First-principles data

NaUCl6 (C2/m); r2SCAN+rVV10; layer electron affinity: 5.59 eV; layer net moment: 1 μB per formula unit; layer thickness between outermost nuclei: 3.55 Å; layer spacing in the crystal: 5.43 Å; shortest contact between layers: 3.67 Å
a-In2O3-ZnO (molar ratio 49.3:50.7); r2SCAN with HSE06's shift (remark: a learned potential made the glass); refractive index at 633 nm: 2.151